With r2SCAN+U, we obtain for Ba2Fe2Ti4O13 (space group C2/m, monoclinic) a conventional cell volume (Z = 2) of 537.6 Å³.
Calculations on B2 ZnAg with r2SCAN yield a conventional cell volume of 31.01 Å³ and a number of formula units Z of 1.